- Co3Fe13 (P4/mmm): DFT-r2SCAN heat of formation -0.10 eV per atom
- ZnTa2Zr (P4/nmm), non-spin-polarized: DFT-r2SCAN heat of formation -0.06 eV per atom
- BiAg8Se6 (R-3): DFT-r2SCAN heat of formation -0.12 eV per atom
- Ba2AlTaO6 (P4/mmm): SCAN (remark: doubtful: it includes the strain energy of another functional's geometry) heat of formation -3.31 eV per atom
- Cu2AgGeSe4 (I-42m): DFT-r2SCAN heat of formation -0.27 eV per atom
- BiAg5F8 (C2/m): DFT-r2SCAN heat of formation -1.50 eV per atom
- Y3Rh2B2N3 (I4/mmm): DFT-r2SCAN heat of formation -1.41 eV per atom
- Sb2TeSe2 (Pnma): r²SCAN+rVV10 heat of formation -0.22 eV per atom